DFT results

Ti4O5N2 (space group P-1)
functional: r2SCAN meta-GGA
unit-cell volume (22 atoms): 231.2 Å³

RaLaMn2O6 (space group P4/mmm, no. 123)
functional: r2SCAN meta-GGA
unit-cell volume (Z = 1): 121.7 Å³
volume per atom: 12.17 Å³